r2SCAN gives MnPd2Sc (Fm-3m) a states at the Fermi level per eV per atom of its element (Sc 3d) of 0.67, a states at the Fermi level per eV per atom of its element (Mn 3d) of 0.23 and a states at the Fermi level per eV per atom of its element (Pd 4d) of 0.19. r2SCAN gives LaAuGa (C2/m) a states at the Fermi level per eV per atom of its element (La 5d) of 0.73, a states at the Fermi level per eV per atom of its element (La 4f) of 0.10, a states at the Fermi level per eV per atom of its element (Au 5d) of 0.072, a states at the Fermi level per eV per atom of its element (Ga 4s) of 0.025 and a states at the Fermi level per eV per atom of its element (Ga 4p) of 0.52. r²SCAN+rVV10 gives GaInNSr2 (P2_1/m) a states at the Fermi level per eV per atom of its element (Sr 4d) of 0.26, a states at the Fermi level per eV per atom of its element (In 5s) of 0.018, a states at the Fermi level per eV per atom of its element (In 5p) of 0.89, a states at the Fermi level per eV per atom of its element (Ga 4s) of 0.013, a states at the Fermi level per eV per atom of its element (Ga 4p) of 0.21 and a states at the Fermi level per eV per atom of its element (N 2p) of 0.077. r2SCAN gives Co3RuV2 (Cmmm) a states at the Fermi level per eV per atom of its element (V 3d) of 0.98, a states at the Fermi level per eV per atom of its element (Co 3d) of 0.49 and a states at the Fermi level per eV per atom of its element (Ru 4d) of 0.67. r2SCAN predicts that AuLaRh (Pmma) has a states at the Fermi level per eV per atom of its element (La 5d) of 0.55, a states at the Fermi level per eV per atom of its element (La 4f) of 0.055, a states at the Fermi level per eV per atom of its element (Rh 4d) of 0.63 and a states at the Fermi level per eV per atom of its element (Au 5d) of 0.094. r2SCAN gives BiCNZr3 (P-3m1) a states at the Fermi level per eV per atom of its element (Zr 4d) of 0.63, a states at the Fermi level per eV per atom of its element (C 2p) of 0.077, a states at the Fermi level per eV per atom of its element (Bi 6s) of 0.033, a states at the Fermi level per eV per atom of its element (Bi 6p) of 0.39 and a states at the Fermi level per eV per atom of its element (N 2p) of 0.12. r2SCAN gives Cu6GaPd12 (R-3) a states at the Fermi level per eV per atom of its element (Pd 4d) of 0.82, a states at the Fermi level per eV per atom of its element (Cu 3d) of 0.18, a states at the Fermi level per eV per atom of its element (Ga 4s) of 0.064 and a states at the Fermi level per eV per atom of its element (Ga 4p) of 0.17. r²SCAN+rVV10 gives Au2P2Se6 (C2/m) a states at the Fermi level per eV per atom of its element (Au 5d) of 0.28, a states at the Fermi level per eV per atom of its element (P 3p) of 0.038 and a states at the Fermi level per eV per atom of its element (Se 4p) of 0.27.